Simulation summary

With DFT (r2SCAN), we obtain for calcium lanthanum scandium sulfide (Ca2LaScS4) [P2/m] an average Bader charge of Ca of 1.45 e, an average Bader charge of La of 1.65 e, an average Bader charge of Sc of 1.68 e and an average Bader charge of S of -1.56 e.

Calculations on magnesium indium tin selenide (MgIn4SnSe8) [R3m] with r2SCAN+rVV10 yield an average Bader charge of Mg of 1.65 e, an average Bader charge of In of 1.22 e, an average Bader charge of Sn of 1.03 e and an average Bader charge of Se of -0.95 e.

With r2SCAN+U, we obtain for Ni3Sb(PO4)4 [Pm] an average Bader charge of Ni of 1.48 e, an average Bader charge of Sb of 3.15 e, an average Bader charge of P of 3.85 e and an average Bader charge of O of -1.44 e.

With r2SCAN+rVV10, we obtain for rubidium hafnium sulfide (Rb2HfS3) [Cmcm] an average Bader charge of Rb of 0.83 e, an average Bader charge of Hf of 2.15 e and an average Bader charge of S of -1.27 e.

Calculations on magnesium protactinium oxide (MgPa4O10) [I4/m] with DFT (r2SCAN) yield an average Bader charge of Mg of 1.80 e, an average Bader charge of Pa of 2.85 e and an average Bader charge of O of -1.32 e.

Calculations on ZrPt2Zn2 intermetallic [P21/m] with DFT (r2SCAN) yield an average Bader charge of Zr of 1.79 e, an average Bader charge of Pt of -1.18 e and an average Bader charge of Zn of 0.28 e.

Calculations on Zr3TiFe8 intermetallic [R3m] with DFT (r2SCAN) yield an average Bader charge of Zr of 1.34 e, an average Bader charge of Ti of 1.20 e and an average Bader charge of Fe of -0.65 e.

Calculations on Pd4CuIn3 intermetallic [P4/mmm] with DFT (r2SCAN) yield an average Bader charge of Pd of -0.53 e, an average Bader charge of Cu of 0.18 e and an average Bader charge of In of 0.65 e.

Calculations on Zr5N2 [C2/c] with DFT (r2SCAN) yield an average Bader charge of Zr of 0.79 e and an average Bader charge of N of -1.98 e.

With DFT (r2SCAN), we obtain for Al4Si2O8(OH)F3 [Pc] an average Bader charge of Al of 2.62 e, an average Bader charge of H of 0.60 e, an average Bader charge of Si of 3.33 e, an average Bader charge of O of -1.67 e and an average Bader charge of F of -0.91 e.

Calculations on zirconium telluride (Zr3Te) [I-4] with DFT (r2SCAN) yield an average Bader charge of Zr of 0.58 e and an average Bader charge of Te of -1.75 e.

With DFT (r2SCAN), we obtain for VCo2Pt8 intermetallic [C2/m] an average Bader charge of V of 1.43 e, an average Bader charge of Co of 0.64 e and an average Bader charge of Pt of -0.34 e.

Calculations on NdCu4Au intermetallic [F-43m] with DFT (r2SCAN) yield an average Bader charge of Nd of 1.51 e, an average Bader charge of Cu of -0.17 e and an average Bader charge of Au of -0.82 e.

With DFT (r2SCAN), we obtain for Cs2Pb(SeO3)2 [R-3m] an average Bader charge of Cs of 0.88 e, an average Bader charge of Pb of 1.44 e, an average Bader charge of Se of 1.94 e and an average Bader charge of O of -1.18 e.

Calculations on Zr4ZnAlN2 [P-6m2] with DFT (r2SCAN) yield an average Bader charge of Zr of 1.51 e, an average Bader charge of Zn of -1.15 e, an average Bader charge of Al of -0.96 e and an average Bader charge of N of -1.96 e.

With DFT (r2SCAN), we obtain for potassium thallium lanthanum fluoride (K2TlLaF8) [P2/m] an average Bader charge of K of 0.90 e, an average Bader charge of Tl of 1.96 e, an average Bader charge of La of 2.37 e and an average Bader charge of F of -0.77 e.